Na3NpO6 (P2_1/c) by r2SCAN meta-GGA → field gradient Vzz (Np) 66.1 ×10²¹ V/m², field gradient's asymmetry (Np) 0.98
Fe2MnZn6 (C2/m) by r2SCAN meta-GGA → field gradient Vzz (Mn) -6.32 ×10²¹ V/m², field gradient's asymmetry (Mn) 0.33, quadrupole coupling size (Mn) 50.4 MHz, highest NQR line (Mn) 14.8 MHz, field gradient Vzz (Fe) 3.52 ×10²¹ V/m², field gradient's asymmetry (Fe) 0.18
post-perovskite calcium iridate by r2SCAN meta-GGA → field gradient Vzz (Ca) 0.86 ×10²¹ V/m², field gradient's asymmetry (Ca) 0.01, quadrupole coupling size (Ca) 0.851 MHz, highest NQR line (Ca) 0.182 MHz
PuReB2 (Pnma) by r2SCAN meta-GGA → field gradient Vzz (Re) 23.6 ×10²¹ V/m², field gradient's asymmetry (Re) 0.11, quadrupole coupling size (Re) 1107 MHz, highest NQR line (Re) 331 MHz, field gradient Vzz (B) 0.40 ×10²¹ V/m², field gradient's asymmetry (B) 0.70
MoSbTa (P4/nmm) by r2SCAN+rVV10 → field gradient Vzz (Ta) 10.5 ×10²¹ V/m², field gradient's asymmetry (Ta) 0.00, quadrupole coupling size (Ta) 808 MHz, highest NQR line (Ta) 173 MHz, field gradient Vzz (Mo) 2.07 ×10²¹ V/m², field gradient's asymmetry (Mo) 0.00
CaPd(CO3)2 (R-3) by r2SCAN meta-GGA → field gradient Vzz (Ca) -1.72 ×10²¹ V/m², field gradient's asymmetry (Ca) 0.00, quadrupole coupling size (Ca) 1.70 MHz, highest NQR line (Ca) 0.365 MHz, field gradient Vzz (C) 2.88 ×10²¹ V/m², field gradient's asymmetry (C) 0.00
Au3CuLa2Zn4 (P-4m2) by r2SCAN meta-GGA → field gradient Vzz (La) 3.64 ×10²¹ V/m², field gradient's asymmetry (La) 0.13, quadrupole coupling size (La) 18.1 MHz, highest NQR line (La) 3.88 MHz, field gradient Vzz (Cu) 1.76 ×10²¹ V/m², field gradient's asymmetry (Cu) 0.00
Br4HgKLi (P2_1/m) by r2SCAN+rVV10 → field gradient Vzz (K) -0.66 ×10²¹ V/m², field gradient's asymmetry (K) 0.21, quadrupole coupling size (K) 0.963 MHz, highest NQR line (K) 0.485 MHz, field gradient Vzz (Li) -0.025 ×10²¹ V/m²
Li4PtHfO6 (C2) by r2SCAN meta-GGA → field gradient Vzz (Hf) 4.25 ×10²¹ V/m², field gradient's asymmetry (Hf) 0.47, quadrupole coupling size (Hf) 346 MHz, highest NQR line (Hf) 72.5 MHz
CaGaRh2Sn (P4/nmm) by r2SCAN meta-GGA → field gradient Vzz (Ca) -0.49 ×10²¹ V/m², field gradient's asymmetry (Ca) 0.00, quadrupole coupling size (Ca) 0.484 MHz, highest NQR line (Ca) 0.104 MHz, field gradient Vzz (Ga) 4.53 ×10²¹ V/m², field gradient's asymmetry (Ga) 0.00
C12H10Br2CdN4S2 (C2/c) by r2SCAN+rVV10 → field gradient Vzz (Cd) 4.99 ×10²¹ V/m², field gradient's asymmetry (Cd) 0.96, field gradient Vzz (S) 21.1 ×10²¹ V/m², field gradient's asymmetry (S) 0.34, quadrupole coupling size (S) 35.5 MHz, highest NQR line (S) 18.1 MHz
strontium hydroxide iodide (Sr(OH)I) (Pnma) by r2SCAN meta-GGA → field gradient Vzz (Sr) 7.84 ×10²¹ V/m², field gradient's asymmetry (Sr) 0.80, quadrupole coupling size (Sr) 57.8 MHz, highest NQR line (Sr) 9.11 MHz, field gradient Vzz (O) 13.1 ×10²¹ V/m², field gradient's asymmetry (O) 0.02
Ag9Ca3La2 (C222) by r2SCAN meta-GGA → field gradient Vzz (La) -0.59 ×10²¹ V/m², field gradient's asymmetry (La) 0.46, quadrupole coupling size (La) 2.96 MHz, highest NQR line (La) 0.621 MHz
Ni6Y12Zn (Im-3) by r2SCAN meta-GGA → field gradient Vzz (Y) -3.13 ×10²¹ V/m², field gradient's asymmetry (Y) 0.61, field gradient Vzz (Ni) -5.59 ×10²¹ V/m², field gradient's asymmetry (Ni) 0.99, quadrupole coupling size (Ni) 21.9 MHz, highest NQR line (Ni) 12.6 MHz
Ga2InSr8 (C2/m) by r2SCAN meta-GGA → field gradient Vzz (In) 4.89 ×10²¹ V/m², field gradient's asymmetry (In) 0.38, quadrupole coupling size (In) 91.3 MHz, highest NQR line (In) 15.0 MHz, field gradient Vzz (Ga) -3.77 ×10²¹ V/m², field gradient's asymmetry (Ga) 0.76